Computed values

face-centered cubic Pd; GGA-PBEsol; cell volume (4 atoms): 58.10 Å³
Ru2CuAl3 in Amm2; BEEF-vdW; cell volume (12 atoms): 167.2 Å³; volume per atom: 13.93 Å³
chalcopyrite LiAlTe2; PET-OMat-S+D3(BJ) (machine-learned potential); cell volume (Z = 4): 462.1 Å³
Ca2CuIn in P2_1/m; r²SCAN; cell volume: 2135 Å³; number of atoms in the cell: 80; volume per atom: 26.69 Å³
Ge2SnN4 in P21/m; GGA-PBE; cell volume (Z = 2): 197.7 Å³
Cs3RbCu2As2 in Pm; GGA-PBEsol; cell volume: 259.6 Å³; number of formula units Z: 1
Cr2Cu5Ga3 in P21/m; r²SCAN; cell volume: 259.4 Å³; number of atoms in the cell: 20
HgTe in F-43m; PET-OMat-S (machine-learned potential); cell volume: 296.6 Å³; number of atoms in the cell: 8
LiNbO3-type ZnPbO3; CHGNet 0.3.0 (machine-learned potential); cell volume (hexagonal axes, 30 atoms): 385.9 Å³; volume per atom: 12.87 Å³
TiRuNiSi3 in R3m; r²SCAN; cell volume (hexagonal axes, Z = 3): 263.7 Å³
HfTiAl in P6_3/mmc; r²SCAN; cell volume: 108.6 Å³; number of formula units Z: 2
rutile FeF2 in P4_2/mnm; LDA+U; cell volume (Z = 2): 69.49 Å³; volume per atom: 11.58 Å³
AgCuGa2O4 in P-6m2; MACE-MPA-0 (machine-learned potential); cell volume (8 atoms): 96.09 Å³
ordered NiGe0.5Si0.5 in Pmn2_1; GGA-PBE; cell volume: 103.8 Å³; number of atoms in the cell: 8
Pt2GeSi in P21; GGA-PBEsol; cell volume: 123.7 Å³; number of formula units Z: 2
MgZr3P in Pm-3m; LDA; cell volume: 113.0 Å³; number of atoms in the cell: 5
Ir2RhAl3 in Cmmm; OFR2; cell volume: 159.4 Å³; number of formula units Z: 2
CrTiCN in Cm; GGA-PBE; cell volume (8 atoms): 74.42 Å³
Ga2SSe2 in Immm; GGA-PBEsol; cell volume: 203.5 Å³; number of formula units Z: 2
MgCdZnTe3 in Imm2; r²SCAN; cell volume (12 atoms): 389.5 Å³
ZrAl3-type Pd3In in I4/mmm; r²SCAN; cell volume (16 atoms): 256.0 Å³
Zn3HgSeSTe2 in P3m1; Stillinger-Weber (force field); cell volume: 206.7 Å³; number of formula units Z: 1
Ag2Bi2SeTe3 in C2/m; GGA-PBEsol; cell volume (16 atoms): 432.6 Å³
Nb2CN in P3m1; PET-OMAD-S (machine-learned potential); cell volume: 87.84 Å³; number of atoms in the cell: 8
BaZnAsH in P4/nmm; r²SCAN; cell volume (Z = 2): 170.4 Å³; volume per atom: 21.30 Å³
Cs6KNaS4 in I-42m; r²SCAN; cell volume: 1002 Å³; number of formula units Z: 2; volume per atom: 41.77 Å³
ThTiSi in I4/mmm; r²SCAN; cell volume: 266.3 Å³; number of formula units Z: 4
MoTiTe4 in P-6m2; r2SCAN+rVV10; cell volume: 161.0 Å³; number of formula units Z: 1
La2Pd3PtGa4 in P-4m2; r²SCAN; cell volume (10 atoms): 195.8 Å³
CaRu2BGe2 in P4/mmm; SOGGA; cell volume (6 atoms): 92.53 Å³; volume per atom: 15.42 Å³
MnS in P63/mmc; PET-OMat-S (machine-learned potential); cell volume (Z = 2): 60.39 Å³
MgMn6(PO4)6 in P1; r2SCAN+U; cell volume (37 atoms): 472.5 Å³